Computed values

## Ti$_{2}$AlN (P6$_{3}$/mmc, hexagonal)
DFT (r2SCAN) results
percent change of axes for 1 percent of volume (a): 0.33
percent change of axes for 1 percent of volume (c): 0.34